Within the RPA on the bulk modulus (on r²SCAN's orbitals), Hf2CoCuGe2 [P3m1] is found to have a bulk modulus by the RPA of 152 GPa.